dysprosium nickel aluminum sulfide (Dy3NiAlS7) (P6_3), at 600 K; r²SCAN; frequency at which the normalised accumulated lattice thermal conductivity reaches 50%: 36 cm-1; frequency at which the normalised accumulated lattice thermal conductivity reaches 90%: 83 cm-1
silver magnesium aluminum sulfide (AgMg2AlS4) (I-42m), at 600 K; r²SCAN; frequency at which the normalised accumulated lattice thermal conductivity reaches 50%: 42 cm-1; frequency at which the normalised accumulated lattice thermal conductivity reaches 90%: 174 cm-1
HfNH (F-43m), at 300 K; r²SCAN; frequency at which the normalised accumulated lattice thermal conductivity reaches 50%: 109 cm-1; frequency at which the normalised accumulated lattice thermal conductivity reaches 90%: 168 cm-1
Al11O15N (P1), at 600 K; r²SCAN; frequency at which the normalised accumulated lattice thermal conductivity reaches 50%: 113 cm-1; frequency at which the normalised accumulated lattice thermal conductivity reaches 90%: 237 cm-1
ZnMnWO6 (P42nm), at 300 K; r²SCAN+U; frequency at which the normalised accumulated lattice thermal conductivity reaches 50%: 61 cm-1; frequency at which the normalised accumulated lattice thermal conductivity reaches 90%: 167 cm-1
BiCoO5As (P-1), at 300 K; r²SCAN+U; frequency at which the normalised accumulated lattice thermal conductivity reaches 50%: 38 cm-1; frequency at which the normalised accumulated lattice thermal conductivity reaches 90%: 134 cm-1
yttrium gold telluride (YAuTe2) (R3m), at 300 K; r²SCAN+rVV10; frequency at which the normalised accumulated lattice thermal conductivity reaches 50%: 19 cm-1; frequency at which the normalised accumulated lattice thermal conductivity reaches 90%: 45 cm-1
spinel Y2CdSe4 (Fd-3m), at 300 K; r²SCAN+rVV10; frequency at which the normalised accumulated lattice thermal conductivity reaches 50%: 26 cm-1; frequency at which the normalised accumulated lattice thermal conductivity reaches 90%: 91 cm-1
ZnGeO3 (C2/c), at 300 K; r²SCAN; frequency at which the normalised accumulated lattice thermal conductivity reaches 50%: 60 cm-1; frequency at which the normalised accumulated lattice thermal conductivity reaches 90%: 204 cm-1
MnSnSe4 (P2/m), at 300 K; r²SCAN+rVV10; frequency at which the normalised accumulated lattice thermal conductivity reaches 50%: 48 cm-1; frequency at which the normalised accumulated lattice thermal conductivity reaches 90%: 97 cm-1
thallium mercury sulfide (Tl2Hg3S4) (C2/c), at 300 K; r²SCAN+rVV10; frequency at which the normalised accumulated lattice thermal conductivity reaches 50%: 19 cm-1; frequency at which the normalised accumulated lattice thermal conductivity reaches 90%: 83 cm-1
neodymium mercury oxide (Nd2HgO4) (C2/m), at 300 K; r²SCAN; frequency at which the normalised accumulated lattice thermal conductivity reaches 50%: 40 cm-1; frequency at which the normalised accumulated lattice thermal conductivity reaches 90%: 121 cm-1
MnCoSeO6 (C2/c), at 600 K; r²SCAN+U; frequency at which the normalised accumulated lattice thermal conductivity reaches 50%: 107 cm-1; frequency at which the normalised accumulated lattice thermal conductivity reaches 90%: 250 cm-1
L12 Ni3Mn (Pm-3m), at 600 K; r²SCAN; frequency at which the normalised accumulated lattice thermal conductivity reaches 50%: 162 cm-1; frequency at which the normalised accumulated lattice thermal conductivity reaches 90%: 221 cm-1
ZnMnCr2F8 (C2/m), at 300 K; r²SCAN+U; frequency at which the normalised accumulated lattice thermal conductivity reaches 50%: 71 cm-1; frequency at which the normalised accumulated lattice thermal conductivity reaches 90%: 212 cm-1
manganese germanide (MnGe) (P2_13), at 600 K; r²SCAN; frequency at which the normalised accumulated lattice thermal conductivity reaches 50%: 55 cm-1; frequency at which the normalised accumulated lattice thermal conductivity reaches 90%: 133 cm-1